First-principles data

formula  space group  functional  result
Y4MgIn3  I4/mmm  r²SCAN  resistivity–mean free path product along the worst axis 29.4 ×10⁻¹⁶ Ω m²
RhPd₃Si₂  Pmc2₁  r²SCAN  resistivity–mean free path product along the worst axis 46.3 ×10⁻¹⁶ Ω m²
LaYPd  P2₁/c  r²SCAN  resistivity–mean free path product along the worst axis 41.5 ×10⁻¹⁶ Ω m²
Y₄MgZn₂Ga  R3̄m  r²SCAN  resistivity–mean free path product along the worst axis 21.3 ×10⁻¹⁶ Ω m²
Ti₃CO  C2/c  r²SCAN  resistivity–mean free path product along the worst axis 29.5 ×10⁻¹⁶ Ω m²
Hf₂WAl  P4/mmm  r²SCAN  resistivity–mean free path product along the worst axis 22.4 ×10⁻¹⁶ Ω m²
CoRuSb₆  C2/m  r²SCAN  resistivity–mean free path product along the worst axis 42.4 ×10⁻¹⁶ Ω m²
ErPdSn  P6̄2m  r²SCAN  resistivity–mean free path product along the worst axis 35.3 ×10⁻¹⁶ Ω m²
FePdAs  P2₁/m  r²SCAN  resistivity–mean free path product along the worst axis 38.6 ×10⁻¹⁶ Ω m²
La₆Rh₄Ag  Cmcm  r²SCAN  resistivity–mean free path product along the worst axis 34.2 ×10⁻¹⁶ Ω m²
Ca₂YIrO₆  P2₁/c  r²SCAN  resistivity–mean free path product along the worst axis 75.8 ×10⁻¹⁶ Ω m²; transport spin polarisation -100 %
Sr3Si5  Fdd2  r²SCAN  resistivity–mean free path product along the worst axis 232 ×10⁻¹⁶ Ω m²
SrAgZn₃  Cmcm  r²SCAN  resistivity–mean free path product along the worst axis 23.0 ×10⁻¹⁶ Ω m²
YCu₂Sn₂  P4/nmm  r²SCAN  resistivity–mean free path product along the worst axis 20.6 ×10⁻¹⁶ Ω m²
Y₃BiSe₂  P3̄m1  r²SCAN+rVV10  resistivity–mean free path product along the worst axis 36.0 ×10⁻¹⁶ Ω m²
ordered LaTe₀.₈S₀.₂  I4/mmm  r²SCAN+rVV10  resistivity–mean free path product along the worst axis 44.3 ×10⁻¹⁶ Ω m²